Calculated properties

| Crystal | Space group | Theory | Result |
|---|---|---|---|
| tetragonal YBi2O4Br | #123 | r2SCAN | unit-cell volume 139.4 Å³; number of formula units Z 1; volume per atom 17.42 Å³ |
| triclinic Li7Nb8O24 | #1 | r2SCAN | cell volume 851.0 Å³; number of formula units Z 2; volume per atom 10.91 Å³ |
| monoclinic Mo3Ir | #10 | r2SCAN | cell volume V 61.12 Å³; number of formula units Z 1; volume per atom 15.28 Å³ |
| tetragonal NaLuTaReO8 | #82 | r2SCAN | volume of the conventional unit cell 296.9 Å³; number of atoms in the cell 24; volume per atom 12.37 Å³ |
| orthorhombic TaCoNi2 | #59 | r2SCAN | volume of the unit cell (8 atoms) 96.48 Å³ |
| Hf2N | R-3m | PBEsol | unit cell volume (hexagonal axes) 136.6 Å³; number of formula units Z 3; volume per atom 15.18 Å³ |
| tetragonal AuCu4 | #139 | r2SCAN+SOC | unit-cell volume (10 atoms) 126.7 Å³ |
| monoclinic LaIn3S6 | #11 | r2SCAN | unit-cell volume 452.6 Å³; number of formula units Z 2; volume per atom 22.63 Å³ |
| monoclinic Hf4SnSe9Te | #8 | rVV10 | conventional cell volume (30 atoms) 805.2 Å³ |
| rhombohedral CaZrP2 | #166 | r2SCAN | volume of the conventional unit cell (hexagonal axes) 255.6 Å³; number of atoms in the cell 12; volume per atom 21.30 Å³ |
| cubic HoZrPt6 | #225 | r2SCAN | cell volume V 529.9 Å³; number of atoms in the cell 32 |
| orthorhombic titanium monosilicide | #65 | PBE | unit cell volume 58.27 Å³; number of atoms in the cell 4 |
| tetragonal FeCo2Pt | #123 | EAM (force field) | unit cell volume (Z = 1) 47.49 Å³ |
| tetragonal NaMg4Pd5 | #123 | r2SCAN | unit cell volume (Z = 1) 162.5 Å³ |
| orthorhombic PtPdGeSi | #31 | MACE-MPA-0 (machine-learned potential) | volume of the conventional unit cell 126.3 Å³; number of atoms in the cell 8; volume per atom 15.79 Å³ |
| TiV5 | Cmmm | r2SCAN | volume of the conventional unit cell 166.5 Å³; number of formula units Z 2; volume per atom 13.88 Å³ |
| cubic elemental tin | #206 | r2SCAN | volume of the unit cell 515.6 Å³; number of atoms in the cell 16 |
| hexagonal Zr4AlN3 | #194 | PBEsol | conventional cell volume 222.9 Å³; number of atoms in the cell 16; volume per atom 13.93 Å³ |
| tetragonal Ag2ZnSb | #139 | r2SCAN+rVV10 | volume of the unit cell 149.3 Å³; number of formula units Z 2; volume per atom 18.66 Å³ |
| rhombohedral LaAlSe3 | #167 | MS1 | volume of the conventional unit cell (hexagonal axes, 30 atoms) 721.5 Å³ |
| NdTe2 | P4/nmm | r2SCANh | unit cell volume 185.6 Å³; number of atoms in the cell 6 |
| tetragonal Y2AgZn3Ga4 | #115 | r2SCAN | unit cell volume 183.3 Å³; number of atoms in the cell 10 |
| Be2Hg6S5Se3 | P3m1 | r2SCAN | volume of the unit cell 387.5 Å³; number of atoms in the cell 16 |
| rhombohedral lanthanum aluminium oxide | #167 | HSE06 | volume of the conventional unit cell (hexagonal axes) 325.2 Å³; number of formula units Z 6; volume per atom 10.84 Å³ |